compound	symmetry	case	method	remark	result
Y2Ni3CuSn4 intermetallic	P-4m2, tetragonal	-	r²SCAN	-	average Bader volume of Y 16.8 Å3; average Bader volume of Ni 17.0 Å3; average Bader volume of Cu 16.1 Å3; average Bader volume of Sn 23.1 Å3
Ta5W4Cr intermetallic	P4/mmm, tetragonal	-	r²SCAN	-	electronic DOS at the Fermi energy 0.75 per eV per atom
CdBr2·2H2O	C2/m, monoclinic	-	r2SCAN+rVV10	-	formation enthalpy -1.04 eV/atom
Nb3Ru2Cu intermetallic	P4/mmm, tetragonal	-	PET-MAD-S 1.6 (machine-learned potential)	-	formation enthalpy -0.11 eV/atom
sillenite-type Bi12TiO20	-	Ti(2p) photoemission peak, reference: titanium, in space group 194	r²SCAN	-	E_B referred to the valence-band maximum (VBM) 454.28 eV; BE shift 0.48 eV; core-level shift excluding final-state screening -1.47 eV; screening correction to the initial-state core-level shift 1.94 eV
Cu2V6O15	P-1	-	r²SCAN	the magnetic order is undecided	highest magnetic moment on any atom 0.36 μ_B; absolute value of the spin polarization at E_F 100 %
yttrium chromium germanide (YCr6Ge6)	P6/mmm, hexagonal	(10-11) face, 3.9 Å thick layer	GGA-PBEsol	-	density of states within about 0.2 eV of the Fermi energy 0.564 states/eV per atom
C9H10AsNO4	P-1, triclinic	-	r2SCAN+rVV10	-	per-atom electron population of the occupied C(2p) states 2.8; occupied C 2p band centre relative to the VBM -4.62 eV; per-atom electron population of the occupied H(1s) states 0.6; occupied H 1s band centre relative to the VBM -5.99 eV; per-atom electron population of the occupied As(4s) states 0.7; occupied As 4s band centre relative to the VBM -10.17 eV